Simulation summary

CCl3F3Si [C2/m] (at 2 GPa) was studied in LDA, where its harmonic average of the effective mass of holes over crystal directions equals 1.838 m0.
C4H8CdCl2N8 [No. 14] was studied in r²SCAN+rVV10, where its hole effective mass at 3° from the c axis equals 1.4 m0, its hole effective mass along b equals 3.4 m0 and its effective hole mass along a direction tilted 3° from the normal to the b–c plane equals 8.8 m0.
Within r2SCAN, the neodymium nickel silicide NdNi4Si [No. 65] is found to have a closest Ni–Si contact distance of 2.35 Å and a closest Nd–Ni contact distance of 2.81 Å.
intermetallic Rh3PtAl4 [No. 123] was studied in MACE-MPA-0 (machine-learned potential), where its lowest optical phonon frequency at Γ (imaginary shown as negative) equals 63.83 cm-1.